Calculations on MnV2O6 [I4/mmm] with PBE+U yield a unit cell volume (Z = 4) of 1063 Å³. With HSE06, we obtain for NaLiSrSiO4 [I-4] a unit cell volume of 191.6 Å³ and a number of formula units Z of 2. Calculations on Ag2AlF5 [I4mm] with r2SCAN+rVV10 (remark: doubtful: this method may have relaxed the cell to another structure than the given one) yield a unit cell volume (16 atoms) of 210.4 Å³. With r²SCAN, we obtain for In5As3Se3 [Cm] a unit cell volume (22 atoms) of 649.4 Å³ and a volume per atom of 29.52 Å³.